crystal	symmetry	system	method	remark	result
Ag3RbGeS4	P2_1/m, monoclinic	-	r2SCAN+rVV10	-	magnitude of the Ge quadrupole coupling constant 19.6 MHz; frequency of the uppermost Ge NQR line 3.03 MHz
Hg2AsO4F	C2/c, monoclinic	vacant arsenic site (VAs)	r2SCAN with HSE06 band edges	further charges may be stable	zero-phonon line for hole capture in charge state 0 1.54 eV
Ru2ZrGe	Fm-3m	-	DFT (r2SCAN)	-	bulk/shear modulus ratio 2.09; longitudinal elastic wave velocity (v_l) 6.05 km/s; transverse sound velocity 3.27 km/s; average sound velocity 3.64 km/s; Debye temperature 438 K; minimum lattice thermal conductivity κ_min 1.1 W/(m K)
MnSiB	I4mm	temperature: 300, grain: 20	Boltzmann equation in r2SCAN	-	directionally averaged lattice thermal conductivity κ_L at room temperature from the r2SCAN phonon BTE 34.66 W/(m K); κ_lat along the lowest-conductivity axis (T = 300 K, BTE, r²SCAN) 24.54 W/(m K); κ_L anisotropy (max/min) at room temperature from the r²SCAN phonon BTE 1.62; average relative linewidth ⟨Γ/ω⟩ at room temperature from the r2SCAN phonon Boltzmann equation 0.60 %; fraction of the phonon thermal conductivity carried by interband tunneling at room temperature (r2SCAN BTE) 0.00 %; average lattice thermal conductivity at room temperature for a grain size of 20 nm (r2SCAN) 13.5 W/(m K)